DFT results

[r2SCAN meta-GGA] FeCoIr2Be2Si2 (P-4m2): average Bader volume of Fe = 11.3 Å^3, average Bader volume of Co = 11.3 Å^3, average Bader volume of Ir = 21.8 Å^3, average Bader volume of Be = 1.9 Å^3, average Bader volume of Si = 7.9 Å^3